Within r2SCAN, MnPt2O6 (P-31m, No. 162) is found to have a shortest Mn–O distance of 1.95 Å and a shortest Pt–O distance of 2.00 Å.

Within r2SCAN+rVV10, La2BiSbTe2 (P-4m2) is found to have a shortest Bi–Sb distance of 3.14 Å and a shortest La–Te distance of 3.26 Å.

Within r2SCAN, NiPtCu2 (C2/m) is found to have a shortest Cu–Cu distance of 2.50 Å, a shortest Ni–Cu distance of 2.54 Å and a shortest Ni–Pt distance of 2.57 Å.

Within r2SCAN, MgZn2P2 (P-3m1, No. 164) is found to have a shortest Zn–P distance of 2.40 Å and a shortest Mg–P distance of 2.76 Å.

Within r2SCAN, Y2Pt2Sn (Cmmm, No. 65) is found to have a shortest Pt–Sn distance of 2.73 Å and a shortest Y–Pt distance of 2.91 Å.

Pd6Ag2BAs (R-3, No. 148) was studied in r2SCAN, where its shortest Pd–B distance equals 2.07 Å, its shortest Pd–As distance equals 2.48 Å and its shortest Ag–As distance equals 2.67 Å.

WRh2Pt4 (C2/m, No. 12) was studied in r2SCAN, where its shortest Rh–Rh distance equals 2.66 Å, its shortest Rh–Pt distance equals 2.67 Å, its shortest W–Rh distance equals 2.71 Å and its shortest Pt–Pt distance equals 2.72 Å.

Mg6Ni7Al16 (Fm-3m, No. 225) was studied in r2SCAN, where its shortest Ni–Al distance equals 2.44 Å and its shortest Mg–Al distance equals 2.86 Å.

CoSbS (Pbca) was studied in r2SCAN, where its shortest Co–S distance equals 2.29 Å and its shortest Co–Sb distance equals 2.50 Å.

Ba2PdZn4Ge3 (P-4m2) was studied in r2SCAN, where its shortest Pd–Zn distance equals 2.58 Å, its shortest Zn–Ge distance equals 2.58 Å and its shortest Ba–Ge distance equals 3.43 Å.

Within r2SCAN, BaSr2IrO5 (Immm, No. 71) is found to have a shortest Ir–O distance of 1.92 Å, a shortest Sr–O distance of 2.46 Å and a shortest Ba–O distance of 2.92 Å.

NbO2Br (Pnma, No. 62) was studied in r2SCAN+rVV10, where its shortest Nb–O distance equals 1.80 Å and its shortest Nb–Br distance equals 2.76 Å.

La3Ga8 (Immm, No. 71) was studied in r2SCAN, where its shortest Ga–Ga distance equals 2.46 Å and its shortest La–Ga distance equals 3.30 Å.

Within r2SCAN+rVV10, C10H12La2O16 (P21/c, No. 14) is found to have a shortest H–O distance of 0.97 Å, a shortest H–C distance of 1.09 Å, a shortest C–O distance of 1.25 Å and a shortest La–O distance of 2.50 Å.

Within r2SCAN+rVV10, Ba3B2S6 (C2/c) is found to have a shortest B–S distance of 1.82 Å and a shortest Ba–S distance of 3.17 Å.

MgPd5Ga (P4/mmm, No. 123) was studied in r2SCAN, where its shortest Pd–Ga distance equals 2.50 Å, its shortest Mg–Pd distance equals 2.77 Å and its shortest Pd–Pd distance equals 2.77 Å.

Sr2P2Se6 (P21/c, No. 14) was studied in r2SCAN+rVV10, where its shortest P–Se distance equals 2.18 Å and its shortest Sr–Se distance equals 3.16 Å.

Within r2SCAN, Sr2Ir4GaSn3 (P-4m2, No. 115) is found to have a shortest Ir–Ga distance of 2.61 Å, a shortest Ir–Sn distance of 2.61 Å and a shortest Sr–Sn distance of 3.40 Å.

Mn4FeRh5 (P4/mmm, No. 123) was studied in r2SCAN, where its shortest Fe–Rh distance equals 2.58 Å and its shortest Mn–Rh distance equals 2.61 Å.

Ca2Ag17 (R-3m, No. 166) was studied in r2SCAN, where its shortest Ag–Ag distance equals 2.77 Å and its shortest Ca–Ag distance equals 3.35 Å.

SrMg6Sn6 (Immm) was studied in r2SCAN, where its shortest Sn–Sn distance equals 2.88 Å, its shortest Mg–Sn distance equals 2.92 Å and its shortest Sr–Sn distance equals 3.30 Å.

Within r2SCAN, Rb4YPu3O12 (I4/mmm, No. 139) is found to have a shortest Pu–O distance of 2.00 Å, a shortest Y–O distance of 2.26 Å and a shortest Rb–O distance of 3.04 Å.

purple plague (AuAl2) was studied in r2SCAN, where its shortest Au–Al distance equals 2.60 Å.

Sc2FeNiGa4 (Amm2) was studied in r2SCAN, where its shortest Ni–Ga distance equals 2.45 Å, its shortest Fe–Ga distance equals 2.48 Å, its shortest Sc–Ni distance equals 2.74 Å and its shortest Sc–Fe distance equals 2.79 Å.

MgMnO(AsO4) (P212121) was studied in r2SCAN+U, where its shortest As–O distance equals 1.66 Å, its shortest Mn–O distance equals 1.86 Å and its shortest Mg–O distance equals 1.94 Å.

YCu3V4O12 (C2/m) was studied in r2SCAN+U, where its shortest V–O distance equals 1.89 Å, its shortest Cu–O distance equals 1.95 Å and its shortest Y–O distance equals 2.53 Å.

Within r2SCAN, PbMoO3(SeO3) (P-1, No. 2) is found to have a shortest Mo–O distance of 1.71 Å, a shortest Se–O distance of 1.71 Å and a shortest Pb–O distance of 2.43 Å.

K2BaV3F12 (C2/m, No. 12) was studied in r2SCAN+U, where its shortest V–F distance equals 1.87 Å, its shortest K–F distance equals 2.50 Å and its shortest Ba–F distance equals 2.67 Å.

Na5Tl2O5 (C2/m, No. 12) was studied in r2SCAN, where its shortest Tl–O distance equals 2.15 Å and its shortest Na–O distance equals 2.31 Å.

Ta3NbGa2C2 (P3m1, No. 156) was studied in r2SCAN, where its shortest Ta–C distance equals 2.17 Å, its shortest Nb–C distance equals 2.19 Å and its shortest Ta–Ga distance equals 2.81 Å.

Within r2SCAN, Ti3C (Immm, No. 71) is found to have a shortest Ti–C distance of 2.09 Å.

AlBC (P-6m2, No. 187) was studied in r2SCAN, where its shortest B–C distance equals 1.58 Å and its shortest Al–C distance equals 2.20 Å.